Computed values

tantalum oxytribromide (TaOBr3) (space group P2₁/m), temperature: 300 / self-consistent phonons (a learned potential corrected by r2SCAN+rVV10, on DFT's structure as the potential relaxed it when warm) / minimum static SCPH frequency in the supercell at 300 K with a machine-learned potential corrected to r2SCAN 13 cm-1 / SCPH static frequency of the lowest cell-doubling phonon at 300 K with an r2SCAN-corrected MLIP 13 cm-1 / static SCPH frequency of the lowest zone-center optical mode at 300 K using an r2SCAN-corrected MLIP 24 cm-1 / degree of anharmonicity at 300 K with zero-point vibrations included (SCPH, ML potential corrected to r2SCAN) 0.26 / SCPH lattice vibrational free energy at 300 K (r2SCAN-corrected machine-learned force field) -36.0 meV atom⁻¹ / SCPH vibrational entropy S_vib at 300 K (r2SCAN-corrected potential) 196.5 J/(mol K)
Al₉HfY₂ (space group P4/mmm) / r²SCAN / ΔE_hull 28 meV atom⁻¹ / atomisation energy per atom 4.34 eV atom⁻¹ / N(EF) 0.24 per eV per atom / bare linear specific-heat coefficient γb 6.8 mJ/(mol K²) / calculated density 4.54 g/cm3 / DFT+SOC formation energy -0.429 eV atom⁻¹